DFT results

monoclinic BaC in C2/m was studied in r²SCAN+rVV10, where its cell volume V equals 271.3 Å³ and its number of formula units Z equals 4.